NaTl2GdF6 (I4/m, no. 87), Mössbauer hyperfine parameters of 155Gd by r²SCAN => Gd IS (vs. SmPd3 source) 0.53 mm/s, Gd quadrupole coupling constant 0.14 mm/s, electric field gradient Vzz at Gd 0.32 ×10²¹ V/m², EFG asymmetry (Gd) 0.00